DFT results

Ca$_6$Ge$_2$S$_5$Se$_3$ (R3m)
functional: HSE06 hybrid DFT
volume of the conventional unit cell (hexagonal axes): 1159 Å³
number of atoms in the cell: 48
volume per atom: 24.14 Å³

Al$_3$As$_4$Sb (P3m1)
functional: PET-OMAD-S (machine-learned potential)
conventional cell volume: 201.3 Å³
number of formula units Z: 1

scheelite-type barium tungsten oxide
functional: DFT (PBEsol)
unit-cell volume (Z = 4): 394.7 Å³
volume per atom: 16.45 Å³

GeHf$_3$N$_8$Si$_2$ (Pm)
functional: PET-OMAD-S (machine-learned potential)
unit cell volume (14 atoms): 186.6 Å³

CaBSi (P-6m2)
functional: r2SCAN meta-GGA
cell volume (Z = 1): 47.62 Å³

Hf$_2$IrTc (Amm2)
functional: r2SCAN meta-GGA
unit cell volume: 142.2 Å³
number of formula units Z: 2

FeMn$_5$P$_3$ (Ama2)
functional: DFT (PBE)
conventional cell volume (36 atoms): 418.0 Å³
volume per atom: 11.61 Å³

BrI$_3$Pd$_2$Te$_2$ (Pm)
functional: r2SCAN+D3(BJ)
unit-cell volume: 238.5 Å³
number of formula units Z: 1